According to r2SCAN, LaAu3Ga2 (C2/m) has a volume of the unit cell (Z = 6) of 735.5 Å³.